- LaSi2NbO8 in I-4m2, No. 119: r²SCAN+rVV10 conventional cell volume (24 atoms) 282.7 Å³
- TaWCN in P3m1: DFT-PBEsol conventional cell volume (12 atoms) 126.4 Å³
- Nb5Zr4 in P-3m1, No. 164: PET-MAD-S 1.6 (machine-learned potential) (remark: doubtful: it relaxed to a cell whose proportions differ from the given one's by over 8%) conventional cell volume 183.0 Å³, number of formula units Z 1
- GdScO3 in P63/mmc: MACE-MPA-0 (machine-learned potential) conventional cell volume (Z = 2) 141.6 Å³
- MgMn2Se3 in Immm: DFT (r2SCAN) conventional cell volume 241.9 Å³, number of formula units Z 2, volume per atom 20.16 Å³
- Cr3NiY4O12 in P-1, No. 2: r²SCAN+U conventional cell volume 218.8 Å³, number of formula units Z 1
- Hg2MoP2S2 in P3m1, No. 156: r²SCAN+rVV10 conventional cell volume 294.3 Å³, number of formula units Z 2
- Ga2CuBa in Cmcm, No. 63: HSE12s conventional cell volume (16 atoms) 375.2 Å³
- AlMgNaI6 in P-1, No. 2: DFT (r2SCAN) conventional cell volume 715.5 Å³, number of atoms in the cell 18
- NiY2RaO5 in Immm, No. 71: DFT (r2SCAN) conventional cell volume 250.2 Å³, number of formula units Z 2
- Ni3Co3Mn2 in P-4m2, No. 115: DFT-PBE conventional cell volume (8 atoms) 88.68 Å³, volume per atom 11.09 Å³
- Mo2V4Zr2Si3Ge in C2, No. 5: PET-OMAD-S (machine-learned potential) conventional cell volume 358.1 Å³, number of formula units Z 2